DFT results

Task: estimate the a learned potential (on structures that it relaxed and DFT didn't) result for LiLuO2 (#141) (ion: Li, by: vacancy, directions: 1).
Answer: MLIP migration energy for vacancy-mediated Li diffusion along the most favorable pathway 0.61 eV